Calculated properties

According to r2SCAN+rVV10, ReSeS(012) [#2] has a surface energy σ of 0.68 J m-2. At the GGA-PBEsol level, AlMn$_3$Ti$_2$(11$\bar{2}$0) [#194] (no spin) shows a surface energy σ of 2.81 J m-2. According to PBEsol+SOC, the (0001) surface of UPt3 [P63/mmc] (5.0 Å film) (remark: doubtful) has a surface energy σ of 1.57 J m-2. At the r²SCAN level, the (101) face of calcium ferrite (Fe$_2$CaO$_4$) shows a surface energy σ of 1.24 J m-2.